DFT (r2SCAN) gives cubic CoFe4Nb (space group F-43m) a formation enthalpy of 0.06 eV atom⁻¹.
DFT (r2SCAN) predicts that ScNi2Si (space group P63/mmc) has an α²F-weighted log-average phonon energy from r2SCAN of 23.4 meV and an electron–phonon coupling constant times mean square phonon energy in r2SCAN of 203 meV².
DFT (r2SCAN) predicts that rhombohedral NbZr3Y3N8 (space group R-3m) has a Vzz(Nb) of 0.41 ×10²¹ V/m², a Nb quadrupolar asymmetry parameter ηQ of 0.00, a Nb quadrupolar coupling magnitude of 3.20 MHz and a highest-frequency Nb NQR line of 0.534 MHz.
DFT (r2SCAN) predicts that orthorhombic V3Ta3B4 (space group Amm2) has an electronic DOS at the Fermi energy of 0.30 per eV per atom.
r2SCAN+U predicts that monoclinic Rb3PuO4(OH)2·H2O (space group P21/c) has an O 2p PDOS per atom integrated over occupied states of 4.7, an oxygen 2p band centre (filled states only, valence band top at zero) of -2.13 eV, a H 1s PDOS per atom integrated over occupied states of 0.3 and a hydrogen 1s band centre (filled states only, valence band top at zero) of -5.80 eV.
r2SCAN+U gives beta-CrPO4 a K0 of 134 GPa.
DFT (r2SCAN) predicts that tetragonal Ti7HfBa8O24 (space group I4mm) has a Vzz(Hf) of 9.60 ×10²¹ V/m², a Hf quadrupolar asymmetry parameter ηQ of 0.00, a Hf quadrupolar coupling magnitude of 782 MHz and a highest-frequency Hf NQR line of 168 MHz.
r2SCAN+rVV10 predicts that monoclinic C8H5ClN2O2 (space group P21/c) has a C 2p PDOS per atom integrated over occupied states of 2.5, a carbon 2p band centre (filled states only, valence band top at zero) of -5.24 eV, a H 1s PDOS per atom integrated over occupied states of 0.6, a hydrogen 1s band centre (filled states only, valence band top at zero) of -6.68 eV, an O 2p PDOS per atom integrated over occupied states of 4.5 and an oxygen 2p band centre (filled states only, valence band top at zero) of -4.57 eV.
DFT (r2SCAN) predicts that rhombohedral Si3Ge6C (space group R3m) (+2% [0001] uniaxial strain) has a ⟨ε⊥⟩ of -0.317 %.
HSE06+SOC gives conduction-band electrons in orthorhombic Al2Sr2O5 (space group Ima2) a thermoelectric power (TEP) at room temperature with doping of 1e+18 per cubic centimetre of -397 μV/K, a thermoelectric power (TEP) at room temperature with doping of 1e+19 per cubic centimetre of -207 μV/K and a thermoelectric power (TEP) at room temperature with doping of 1e+20 per cubic centimetre of -66 μV/K.
DFT (r2SCAN) predicts that CsCl-type PdCa has a scattering efficiency per unit path length and solid angle of the strongest Raman peak of 0 ×10⁻⁹ per cm per sr and a Raman scattering efficiency integrated over the whole spectrum of 0 ×10⁻⁹ per cm per sr.
MACE-MPA-0 (machine-learned potential) gives monoclinic Sn3CdZnO8 (space group Cm) a mean atomic volume of 13.6 Å3/atom.
r2SCAN with HSE06 band edges predicts that a Mn(Ge) center in chalcopyrite CdGeP2 (optimal growth conditions for forming the defect) has a charge-state -1 formation energy (EF at the VB maximum) of 1.80 eV and a charge-state -2 formation energy (EF at the VB maximum) of 2.87 eV.
HSE06+SOC predicts that holes in Li3BP2O8 (space group P-1) (remark: The holes are so heavy that they may hop rather than move in bands, which the calculation assumes) has a thermoelectric power (TEP) at 600 K with doping of 1e+18 per cubic centimetre of 806 μV/K, a thermoelectric power (TEP) at 600 K with doping of 1e+19 per cubic centimetre of 608 μV/K, a thermoelectric power (TEP) at 600 K with doping of 1e+20 per cubic centimetre of 410 μV/K and a thermoelectric power (TEP) at 600 K with doping of 1e+21 per cubic centimetre of 212 μV/K.
hybrid DFT (HSE06) predicts that CsLaBeSe3 (space group Cmcm) has a computed smallest valence-to-conduction band separation at the same k-point of 3.19 eV and a computed band gap with SOC of 2.98 eV.
DFT (r2SCAN) gives tetragonal Ba3SiO5 (space group I4/mcm) a √⟨u_c²⟩ of Ba at 298 K of 0.094 angstrom, an rms thermal displacement of Ba atoms normal to the c axis at 298 K of 0.093 angstrom, a √⟨u_c²⟩ of Si at 298 K of 0.067 angstrom, an rms thermal displacement of Si atoms normal to the c axis at 298 K of 0.080 angstrom, a √⟨u_c²⟩ of O at 298 K of 0.115 angstrom and an rms thermal displacement of O atoms normal to the c axis at 298 K of 0.120 angstrom.
r2SCAN+rVV10 predicts that a neutral V(Ga) center in orthorhombic GaYSr2Te5 (space group Cmc21) (Ga-rich growth conditions) has a defect formation enthalpy ΔHf of 2.49 eV.
hybrid DFT (HSE06) predicts that C on O's site in rutile SnO2 (space group P42/mnm) (remark: C_O(+4) may not be converged; the host may rearrange around C_O(+4)) has a metastable (4+/5+) defect level above the top of the valence band of 0.94 eV, a metastable (4+/5+) defect level below the bottom of the conduction band of 1.90 eV, a metastable (3+/4+) defect level above the top of the valence band of 2.09 eV and a metastable (3+/4+) defect level below the bottom of the conduction band of 0.75 eV.
r2SCAN+SOC gives ZrAl8C7 (space group R-3m) (remark: The undoped crystal's own electrons and holes change the coefficient by 10 μV/K or more up to 10²⁰ per cm³ at 300 K, up to 10²¹ at 600 K and up to 10²¹ at 900 K, and the second set's often at heavier doping and lower temperature too. Those values, of which some even have their sign reversed, hang on the overlap, and on giving electrons and holes the same relaxation time. r2SCAN can close a real gap. HSE06 gives these bands a gap of 0.30 eV) an undoped Seebeck coefficient at room temperature in the density-of-states scattering model of -123 μV/K, an undoped Seebeck coefficient at 600 K in the density-of-states scattering model of -119 μV/K and an undoped Seebeck coefficient at 900 K in the density-of-states scattering model of -114 μV/K.
DFT (r2SCAN) predicts that rhombohedral SnRh3Ba2 (space group R-3m) has a K0 of 87 GPa.
PET-OMat-S (machine-learned potential) gives Ag2ZnSiTe4 (space group I-4) a lowest optical-branch frequency at the BZ center (negative for an imaginary mode) of 26.82 cm^-1.
DFT (r2SCAN) gives orthorhombic Ta3CAs (space group Cmcm) a hyperbolic window width of 0.00 eV and an average interband ε₂ between 800 and 2500 nm of 42.
r2SCAN+rVV10 predicts that cubic Cr2InTe4 (space group Fd-3m) has a formation enthalpy of -0.43 eV atom⁻¹.
r2SCAN+rVV10 predicts that monoclinic MgYCsSe3 (space group P21/m) has a Mg–Se nearest-neighbor distance of 2.50 angstrom, an Y–Se nearest-neighbor distance of 2.79 angstrom and a Cs–Se nearest-neighbor distance of 3.59 angstrom.